monoclinic BaLa5Ir3 (space group P2_1/m, #11), compare: mixture / BEEF-vdW / energy of formation ΔE_f at the BEEF-vdW level -0.563 eV/atom / BEEF-vdW ensemble standard deviation of the formation energy 0.205 eV/atom / spread in the energy relative to the mixture of competing phases 51 meV atom⁻¹ / fraction of ensemble samples in which its formation from the competing phases is energetically favourable 22 %
orthorhombic Ru2Pd3Sb5 (space group Pnma, #62), compare: mixture / BEEF-vdW / energy of formation ΔE_f at the BEEF-vdW level -0.262 eV/atom / BEEF-vdW ensemble standard deviation of the formation energy 0.127 eV/atom / spread in the energy relative to the mixture of competing phases 10 meV atom⁻¹ / fraction of ensemble samples in which its formation from the competing phases is energetically favourable 5 %